Simulation summary

crystal  symmetry  functional  remark  result
Mg3YLu2  P4/mmm  r²SCAN  -  cell volume V 158.3 Å³; number of atoms in the cell 6
Cr2ZrN3  I4/mmm  r²SCAN  not the ground state  cell volume V 123.0 Å³; number of atoms in the cell 12
Ni6AuCu2Sn3  P-3m1  MACE-MPA-0 (machine-learned potential)  -  cell volume V (12 atoms) 166.3 Å³
NaLiGa2Te4  I-4  r²SCAN  -  cell volume V 517.7 Å³; number of formula units Z 2
YCo4Zn  F-43m  r²SCAN  -  cell volume V 332.2 Å³; number of formula units Z 4
SnPb3S3Te  Amm2  GGA-PBEsol  -  cell volume V (Z = 2) 432.7 Å³
GeRuO4  P-421m  r²SCAN  -  cell volume V (Z = 12) 714.2 Å³
MgZnIn2  P4/mmm  r2SCAN+rVV10  -  cell volume V 83.36 Å³; number of formula units Z 1; volume per atom 20.84 Å³
CO2BrCl  P21  r2SCAN+rVV10  -  cell volume V (10 atoms) 209.0 Å³
Cu2In2TeS3  C2  HSE06  -  cell volume V 375.3 Å³; number of formula units Z 2; volume per atom 23.45 Å³
ZrCu2Cs2Te4  C222  WC  -  cell volume V (18 atoms) 570.3 Å³; volume per atom 31.68 Å³
CaSO4 (calcium sulfate)  I41/amd  r²SCAN  -  cell volume V (24 atoms) 296.9 Å³
LaFe2Ga  P63/mmc  GGA-PBEsol  -  cell volume V (Z = 2) 147.3 Å³
B1 magnesium sulfide  -  LDA  -  cell volume V (Z = 4) 135.2 Å³
Hf3B4  Immm  PET-OMat-S (machine-learned potential)  -  cell volume V 163.0 Å³; number of formula units Z 2
B1 potassium fluoride  -  rev-vdW-DF2  -  cell volume V 151.8 Å³; number of atoms in the cell 8
NH4SnI3  Pnma  r2SCAN+rVV10  -  cell volume V (36 atoms) 818.6 Å³; volume per atom 22.74 Å³
Ga2SeS  P63mc  PET-OMat-S+D3(BJ) (machine-learned potential)  -  cell volume V 184.1 Å³; number of formula units Z 2; volume per atom 23.01 Å³
Ga2InZn3Pd3Rh3  Cmm2  r²SCAN  -  cell volume V (Z = 2) 342.8 Å³; volume per atom 14.28 Å³
W2Sn3S2Se8  P3m1  r2SCAN+rVV10  -  cell volume V (15 atoms) 352.2 Å³
Ni3Si (trinickel silicide)  I-4  r²SCAN  -  cell volume V (32 atoms) 348.2 Å³
Ru-1212 (Ru-1212)  P4/mmm  r2SCAN+U  -  cell volume V (Z = 1) 171.2 Å³
AgLiF2  R-3m  GGA-PBEsol  -  cell volume V (hexagonal axes) 140.6 Å³; number of formula units Z 3
K2RbI3  P-3m1  SevenNet-l3i5+D3(BJ) (machine-learned potential)  -  cell volume V (Z = 1) 270.1 Å³